DFT results

With DFT-r2SCAN, we obtain for niobium chromium boride (NbCrB2) in Amm2, orthorhombic a L* of 76, an a* (CIELAB colour) of 2, a CIELAB b* of 2 and a CIELAB chroma of 3.